Calculated properties

CuTaO3 in R-3, #148 was studied in DFT (PBEsol), where its unit cell volume (hexagonal axes, 30 atoms) equals 340.9 Å³.

Within HSE06 hybrid DFT, AgMnSi in P4/nmm, #129 (remark: doubtful) is found to have a unit cell volume (6 atoms) of 102.2 Å³.

Within GFN1-xTB (tight binding), ordered PbSe0.5Te0.5 in C2/m, #12 is found to have a unit cell volume of 444.8 Å³ and a number of atoms in the cell of 16.

Nd2GeO5 in P21/c, #14 was studied in r2SCAN meta-GGA, where its unit cell volume equals 464.6 Å³, its number of atoms in the cell equals 32 and its volume per atom equals 14.52 Å³.

Within r2SCAN+rVV10, Zn2AlO2(AsO4) in Pma2, #28 is found to have a unit cell volume (40 atoms) of 417.2 Å³.

Within r2SCAN+rVV10, NaInSe2 in R-3m, #166 is found to have a unit cell volume (hexagonal axes) of 283.3 Å³, a number of formula units Z of 3 and a volume per atom of 23.61 Å³.

CaHfSb2 in R-3m, #166 was studied in r2SCAN meta-GGA, where its unit cell volume (hexagonal axes) equals 335.9 Å³ and its number of atoms in the cell equals 12.

Ga2Al3P3As2 in Imm2, #44 was studied in GFN1-xTB (tight binding), where its unit cell volume equals 439.1 Å³, its number of atoms in the cell equals 20 and its volume per atom equals 21.95 Å³.

Pd2PtAl in P4/mmm, #123 was studied in LAK, where its unit cell volume equals 61.46 Å³ and its number of formula units Z equals 1.

Within optB86b-vdW, LiPbSeBr in P4/nmm is found to have a unit cell volume (Z = 2) of 231.4 Å³.

GeZrO4 in Cmmm, #65 was studied in PET-OMAD-S (machine-learned potential), where its unit cell volume (Z = 2) equals 133.1 Å³.

Within r2SCAN+rVV10, KBi5Nb4O18 in Cm is found to have a unit cell volume (56 atoms) of 758.8 Å³.

Within MACE-MPA-0 (machine-learned potential), Y4Ta3NbO16 in C2 is found to have a unit cell volume of 610.6 Å³, a number of formula units Z of 2 and a volume per atom of 12.72 Å³.

1T-SnS2 was studied in PBE+D3, where its unit cell volume equals 69.79 Å³, its number of atoms in the cell equals 3 and its volume per atom equals 23.26 Å³.

ScNi5Ga7 in Imm2, #44 was studied in r2SCAN meta-GGA, where its unit cell volume (Z = 2) equals 349.4 Å³.

Within r2SCAN meta-GGA, La3LuSb2 in P-4m2, #115 is found to have a unit cell volume of 193.5 Å³ and a number of formula units Z of 1.

Within r2SCAN meta-GGA, Ba2Sr2Zn in I4/mmm, #139 is found to have a unit cell volume of 488.7 Å³, a number of formula units Z of 2 and a volume per atom of 48.87 Å³.

Within rigid-ion Morse (force field), SrCa3Zr4O12 in Pm is found to have a unit cell volume of 263.9 Å³, a number of formula units Z of 1 and a volume per atom of 13.19 Å³.

KHgI3·H2O in Pna21, #33 was studied in r2SCAN+rVV10, where its unit cell volume (Z = 4) equals 901.1 Å³ and its volume per atom equals 28.16 Å³.

Within HSE06+D3, PbSbS2F in C2/m, #12 is found to have a unit cell volume (Z = 4) of 440.4 Å³.

La2Si3O9 in P63/m was studied in r2SCAN meta-GGA, where its unit cell volume equals 405.2 Å³ and its number of formula units Z equals 2.

Mo2Ge in P-31m, #162 was studied in PET-MAD-S 1.6 (machine-learned potential), where its unit cell volume equals 168.8 Å³ and its number of atoms in the cell equals 9.

Y2PdAu3Ga4 in P-4m2, #115 was studied in r2SCAN meta-GGA, where its unit cell volume (10 atoms) equals 192.1 Å³.

Within r2SCAN meta-GGA, LiGdPdPb6 in R3m, #160 is found to have a unit cell volume (hexagonal axes, Z = 3) of 783.8 Å³ and a volume per atom of 29.03 Å³.

Within rVV10, PtTe2 in P63mc is found to have a unit cell volume of 165.7 Å³ and a number of formula units Z of 2.

Within DFT (PBEsol), TiAu2Al in P63/mmc is found to have a unit cell volume of 135.8 Å³ and a number of formula units Z of 2.

SnGeSTe in R3m, #160 was studied in DFT (PBEsol), where its unit cell volume (hexagonal axes) equals 299.0 Å³, its number of atoms in the cell equals 12 and its volume per atom equals 24.91 Å³.

Within DFT-LDA, BaSrZnGe in Amm2, #38 is found to have a unit cell volume of 237.7 Å³ and a number of formula units Z of 2.

Within MACE-MPA-0 (machine-learned potential), pyrochlore Cd2Sb2O7 is found to have a unit cell volume (Z = 8) of 1133 Å³.

Ba4SbBiO in I4mm was studied in AM05, where its unit cell volume equals 508.1 Å³ and its number of atoms in the cell equals 14.

Pb2I3Br in P21/m, #11 was studied in r2SCAN+rVV10, where its unit cell volume equals 432.2 Å³, its number of formula units Z equals 2 and its volume per atom equals 36.02 Å³.

Within DFT (PBEsol), Nb4TaAlMo2 in P4/mmm is found to have a unit cell volume of 133.7 Å³ and a number of formula units Z of 1.